Simulation summary

r²SCAN predicts that Be8Cu3Si (R3m) has a magnetic moment of 0.00 μB per formula unit.
r2SCAN+rVV10 gives VW3Se3Te5 (P3m1) (remark: another spin order may be lower) a magnetic moment of 1.00 μB per formula unit.
r²SCAN gives Hf6Sc2Lu (Cmcm) a magnetic moment of 0.00 μB per formula unit.
r²SCAN predicts that WTaB2 (Amm2) has a magnetic moment of 0.00 μB per formula unit.
AM05 gives AgVTiZr3 (I4/mmm) a magnetic moment of 0.3 μB per formula unit.
r²SCAN predicts that AlCa2Ge (Amm2) has a magnetic moment of 0.00 μB per formula unit.
rev-vdW-DF2 predicts that AlSb7P8O32 (Cm) has a magnetic moment of 0.00 μB per formula unit.
r²SCAN predicts that Rh2NiTi (P4/mmm) (remark: the magnetic order is undecided) has a magnetic moment of 0.00 μB per formula unit.
r²SCAN gives Heusler GaMnCo2 (Fm-3m) a magnetic moment of 4.41 μB per formula unit.
r2SCAN+rVV10 predicts that UY2Rb2Se6 (C2/m) has a magnetic moment of 0.00 μB per formula unit.
r²SCAN predicts that Au4K5Se8Cl (P4/m) has a magnetic moment of 0.00 μB per formula unit.
r2SCAN+rVV10 gives TiPN3 (C2/c) a magnetic moment of 0.00 μB per formula unit.
r²SCAN gives Be5Au4Pd (P4/mmm) a magnetic moment of 0.00 μB per formula unit.
GGA-PBEsol predicts that Fe3TiN (Pm-3m) (remark: doubtful; another spin order may be lower) has a magnetic moment of 1.19 μB per formula unit.
GGA-PBE predicts that TiNbMn4 (P-3m1) has a magnetic moment of 0.00 μB per formula unit.
r2SCAN+rVV10 predicts that Cd3Hg7AgGdTe4Se8 (P1) (remark: the magnetic order is undecided) has a magnetic moment of 7.00 μB per formula unit.
TPSS gives RuCo2Si (Fm-3m) (remark: another spin order may be lower) a magnetic moment of 4.16 μB per formula unit.
r2SCAN+U predicts that V2O3F4 (C2/c) has a magnetic moment of 0.00 μB per formula unit.
r²SCAN gives Mg2C (Fm-3m) a magnetic moment of 0.00 μB per formula unit.
r²SCAN predicts that GaMnLa (P4/nmm) has a magnetic moment of 0.00 μB per formula unit.
GGA-PBE predicts that NiAs-type CrSe (P63/mmc) (remark: not the ground state) has a magnetic moment of 3.85 μB per formula unit.
r2SCAN0 predicts that GaMgF5 (C222_1) has a magnetic moment of 0.00 μB per formula unit.
r²SCAN predicts that Mo2AlCuO8 (C2/c) has a magnetic moment of 0.00 μB per formula unit.
r2SCAN+rVV10 gives K2SiP2 (Ibam) a magnetic moment of 0.00 μB per formula unit.
r²SCAN predicts that ZrFe2P2 (I4/mmm) has a magnetic moment of 0.00 μB per formula unit.
r²SCAN gives W3NbB2 (Fmm2) a magnetic moment of 0.00 μB per formula unit.
r2SCAN+rVV10 gives Cu2TlGeTe4 (I-42m) a magnetic moment of 0.00 μB per formula unit.
GGA-PBE predicts that Bi2PdCs2 (Cmcm) has a magnetic moment of 0.00 μB per formula unit.
r2SCAN+U predicts that Ti5Pb5O14 (P1) has a magnetic moment of 0.00 μB per formula unit.
v2-sregTM gives IrCeGe3 (I4mm) (remark: other calculations of this phase find no net moment) a magnetic moment of 0.91 μB per formula unit.
GGA-PBEsol gives KYCo2O6 (P4/mmm) a magnetic moment of 3.67 μB per formula unit.
r2SCAN+U+rVV10 gives MnTl4Br6 (P4/mnc) a magnetic moment of 0.00 μB per formula unit.